DFT results

According to r2SCAN+U shifted to the HSE06 gap, orthorhombic CrK2OF5 (space group Cmcm, #63) has a static refractive index n(0) of 1.59, an ε_∞ of 2.52, a n at 589 nm of 1.61, a long-wavelength birefringence of 0.207, a birefringence at a wavelength of 589 nm of 0.229 and an Abbe number (ν_d) of 35.

At the r2SCAN+rVV10 shifted to the HSE06 gap level, trigonal BeS (space group P-3m1, #164) shows a static refractive index n(0) of 2.15, an ε_∞ of 4.60, a n at 589 nm of 2.20, a long-wavelength birefringence of 0.023, a birefringence at a wavelength of 589 nm of 0.024 and an Abbe number (ν_d) of 33.

According to r2SCAN+rVV10 shifted to the HSE06 gap, monoclinic NpScLi2Te4 (space group P2/m, #10) has a static refractive index n(0) of 3.01, an ε_∞ of 9.04, a n at 589 nm of 2.77, a long-wavelength birefringence of 0.450, a birefringence at a wavelength of 589 nm of 0.487 and a direct-transition absorption onset at α = 1 × 10⁴ cm⁻¹ of 0.96 eV.

According to r2SCAN+rVV10 shifted to the HSE06 gap, monoclinic Pu2GaKCl8 (space group P2/m, #10) has a static refractive index n(0) of 1.85, an ε_∞ of 3.41, a n at 589 nm of 1.88, a long-wavelength birefringence of 0.018, a birefringence at a wavelength of 589 nm of 0.023 and an Abbe number (ν_d) of 29.

According to r2SCAN+rVV10 shifted to the HSE06 gap, monoclinic N2S3Cl2 (space group P2_1, #4) has a static refractive index n(0) of 2.32, an ε_∞ of 5.36, a n at 589 nm of 2.61, a long-wavelength birefringence of 0.306, a birefringence at a wavelength of 589 nm of 0.425 and a direct-transition absorption onset at α = 1 × 10⁴ cm⁻¹ of 2.62 eV.

According to r2SCAN shifted to the HSE06 gap, Rb2PbO3 (space group Pnma) has a static refractive index n(0) of 1.88, an ε_∞ of 3.54, a n at 589 nm of 1.97, a long-wavelength birefringence of 0.062, a birefringence at a wavelength of 589 nm of 0.087 and a direct-transition absorption onset at α = 1 × 10⁴ cm⁻¹ of 2.80 eV.

At the r2SCAN+rVV10 shifted to the HSE06 gap level, monoclinic C12H14CaN2O8 (space group C2/m, #12) shows a static refractive index n(0) of 1.69, an ε_∞ of 2.87, a n at 589 nm of 1.73, a long-wavelength birefringence of 0.256, a birefringence at a wavelength of 589 nm of 0.297 and an Abbe number (ν_d) of 25.

According to r2SCAN shifted to the HSE06 gap, monoclinic NaH3As2O7 (space group C2/m, #12) has a static refractive index n(0) of 1.63, an ε_∞ of 2.65, a n at 589 nm of 1.64, a long-wavelength birefringence of 0.018, a birefringence at a wavelength of 589 nm of 0.019 and an Abbe number (ν_d) of 57.

At the r2SCAN shifted to the HSE06 gap level, cubic AlLi3N2 (space group Ia-3, #206) shows a static refractive index n(0) of 2.00, an ε_∞ of 4.02, a n at 589 nm of 2.05, an Abbe number (ν_d) of 29, a direct-transition absorption onset at α = 1 × 10⁴ cm⁻¹ of 4.51 eV and a computed absorption onset relative to the band gap of 0.36 eV.

At the r2SCAN shifted to the HSE06 gap+SOC level, monoclinic ZnBiF5 (space group C2/c, #15) shows a static refractive index n(0) of 1.65, an ε_∞ of 2.71, a n at 589 nm of 1.67, a long-wavelength birefringence of 0.038, a birefringence at a wavelength of 589 nm of 0.043 and an Abbe number (ν_d) of 35.

At the r2SCAN+rVV10 shifted to the HSE06 gap level, hexagonal Nb3TeI7 (space group P6_3mc, #186) shows a static refractive index n(0) of 2.96, an ε_∞ of 8.75, a n at 589 nm of 3.23, a long-wavelength birefringence of 0.230, a birefringence at a wavelength of 589 nm of 0.886 and a direct-transition absorption onset at α = 1 × 10⁴ cm⁻¹ of 1.31 eV.

According to r2SCAN shifted to the HSE06 gap, orthorhombic Na2Mg3(SO4)3(OH)2·4H2O (space group Cmc2_1, #36) has a static refractive index n(0) of 1.51, an ε_∞ of 2.28, a n at 589 nm of 1.52, a long-wavelength birefringence of 0.011, a birefringence at a wavelength of 589 nm of 0.011 and an Abbe number (ν_d) of 87.